formula  space group  case  theory  lowest optical phonon at the zone centre (negative if imaginary) [cm⁻¹]
CdSbP  No. 5  +1.5% axial strain along [100] at fixed cross-section  HSE06 hybrid DFT  51.03
tungsten monosulfide (WS)  No. 109  keeping the NbS lattice  HSE06 hybrid DFT  -48.64
Zn₂Ge₂P₃Sb  No. 5  uniaxially strained by -2.4% along [010]  GGA-PBEsol  73.09
intermetallic LaIr₅Al₂  No. 139  keeping the LaPt₅Al₂ lattice  r2SCAN meta-GGA  -29.32